r2SCAN predicts that Hg3SnPb2As3Sb3 (space group Cm) has a ⟨d_NN⟩ (Hg site, 4-fold coordination) of 2.741 Å.